First-principles data

With DFT-r2SCAN, we obtain for Ba<sub>3</sub>Ir<sub>2</sub>O<sub>9</sub> (space group R-3c) (at a temperature of 600 K) a third-order anharmonic force in classically sampled thermal configurations as a percent of the harmonic force of 24, a percent of heat-carrying phonon scattering due to four-phonon processes of 18 and a coherences' conductivity κ<sub>C</sub> as a percentage of total lattice thermal conductivity of 26. With r2SCAN+rVV10 with HSE06 band edges, we obtain for interstitial P in Cs2RbInP2 (space group Ibam) a (+2/+1) CTL above the VBM of 0.16 eV, a (+2/+1) CTL below the CBM of 1.40 eV, a (+1/0) CTL above the VBM of 0.38 eV, a (+1/0) CTL below the CBM of 1.18 eV, a (0/-1) CTL above the VBM of 1.26 eV and a (0/-1) CTL below the CBM of 0.29 eV. Calculations on KCuBr2 (space group Cmcm) with r2SCAN+rVV10 yield a number of electrons in occupied 3p states per K atom of 6.0, an occupied K 3p band centre relative to the VBM of -14.01 eV, a number of electrons in occupied 3d states per Cu atom of 9.9, an occupied Cu 3d band centre relative to the VBM of -1.03 eV, a number of electrons in occupied 4p states per Br atom of 5.7 and an occupied Br 4p band centre relative to the VBM of -3.75 eV. With r2SCAN+rVV10, we obtain for monolayer WSe2 on VS2 an unrelaxed W<sub>sep</sub> of 0.325 J/m^2, an out-of-plane spacing between the 2D layer and the electrode of 3.326 Å, a contact work function of 5.677 eV and an E<sub>vac</sub>(with sheet) − E<sub>vac</sub>(without sheet) of -0.439 eV. Calculations on La<sub>6</sub>CP<sub>2</sub>Se<sub>3</sub> (space group C2/m) with r2SCAN+rVV10 yield a real dielectric function ε<sub>1</sub>(633 nm) of 6.0 and an Im(ε) at 633 nm of 2.3. With DFT-r2SCAN, we obtain for CaMgSi (space group Pnma) a crystal density of 2.24 g/cm^3, an energy relative to competing phases of -80 meV/atom and a cohesive energy E<sub>c</sub> of 3.32 eV atom⁻¹. Calculations on LaScRuO<sub>6</sub> (space group P312) with DFT-r2SCAN (remark: has imaginary modes; may be too low, without LO-TO splitting) yield an ω<sub>max</sub> of 711 cm⁻¹. Calculations on TiN(100) (Fm-3m) on Sr<sub>3</sub>SiO<sub>5</sub>(101) (P4/ncc) with r2SCAN+rVV10 (remark: this method failed a lab check: work of separation) yield an interfacial work of separation of 1.31 J/m^2. Calculations on amorphous silicon scandium aluminum oxynitride (Sc/(Si+Sc+Al) = 0.13, Al/(Si+Sc+Al) = 0.08, N/(N+O) = 0.26) with DFT-HSE06 (remark: a learned potential made the glass) yield a calculated E<sub>g</sub> including tail states of 4.305 eV. Calculations on Ti<sub>7</sub>Ru (space group I4/mmm) with DFT-PBEsol yield a bulk elastic modulus of 133 GPa. Calculations on Cs2RbTlI4 (space group P2/m) with r2SCAN+rVV10 yield a number of electrons in occupied 6p states per Tl atom of 0.9, a number of electrons in occupied 5p states per I atom of 5.6 and an occupied I 5p band centre relative to the VBM of -0.86 eV. With r2SCAN+rVV10 with HSE06 band edges, we obtain for germanium-site vanadium in cristobalite-like GeSe<sub>2</sub> (space group I-42d) (growth conditions giving the lowest defect formation energy) a formation energy for E<sub>F</sub> in the middle of the band gap of 0.87 eV. With DFT-r2SCAN, we obtain for Ti<sub>2</sub>FeB<sub>2</sub> (space group Cmmm) a reflectivity (450 nm) of 50 %, a reflectivity (550 nm) of 49 %, a reflectivity (633 nm) of 52 % and a reflectivity (650 nm) of 52 %. With DFT-HSE06, we obtain for NaSm<sub>3</sub>SiS<sub>7</sub> (space group P6<sub>3</sub>) a high-frequency dielectric constant of 6.04, a refractive index of 2.46, a birefringence of 0.023, a sub-gap reflectivity R of 0.178 and a high-frequency polarizability α<sub>∞</sub> of 38.3 Å³ per formula unit. Calculations on the interface of LaSc<sub>0.25</sub>Al<sub>0.75</sub>O<sub>3</sub> with LaGaO<sub>3</sub>, coherently strained to (001)-oriented LaGaO<sub>3</sub> with a dielectric-dependent hybrid+SOC yield a hole barrier from LaSc0.25Al0.75O3 into LaGaO3 of 0.095 eV, a calculated bandgap of LaSc0.25Al0.75O3 of 6.087 eV and a calculated bandgap of LaGaO<sub>3</sub> of 5.822 eV. Calculations on BaPd2Sb2 (space group C2/m) (at 3 GPa) with DFT-PBEsol yield a density of states within about 0.2 eV of the Fermi energy of 0.430 states/eV per atom. With r2SCAN+rVV10, we obtain for a two-dimensional crystal of PbZnO<sub>2</sub> (space group P4mm) (N = 2 layers) a cleavage energy of 0.36 J/m^2. With the study of a defect in HSE06 (with r2SCAN's lattice and size correction), we obtain for magnesium-site titanium in Ca<sub>3</sub>MgO<sub>4</sub> (space group Cmmm) a donor ionisation energy E<sub>C</sub> − E<sub>D</sub> calculated with HSE06 of 1.41 eV, a HSE06 acceptor ionisation energy of the defect, measured from the top of the valence band of 5.23 eV and a deepest defect transition level measured from the nearer of the VBM and CBM (HSE06) of 2.65 eV. Calculations on Zn<sub>4</sub>TeSe<sub>2</sub>S (space group I-42m) with DFT-r2SCAN yield a constant-volume specific heat capacity at 298 K of 0.325 J g⁻¹ K⁻¹. Calculations on BiSbSe<sub>2</sub>S (space group C2/m) with DFT-HSE06 yield a calculated electronic band gap of 1.35 eV. Calculations on MgAg<sub>4</sub>Cd<sub>3</sub> (space group Im-3m) with DFT-r2SCAN yield a mean atomic volume of 18.6 Å³/atom. Calculations on MoCu3Co2 (space group P-6m2) with mBEEF yield a mean atomic volume of 12.2 Å³/atom. With r2SCAN+rVV10, we obtain for Ca<sub>3</sub>Y<sub>3</sub>ScSe<sub>8</sub> (space group R-3m) a bulk elastic modulus of 60 GPa. With r2SCAN+rVV10, we obtain for a-C<sub>7</sub>H<sub>3</sub> (1.951 g/cm3) (remark: a learned potential made the glass) a hydrostatic pressure of 4.4 GPa.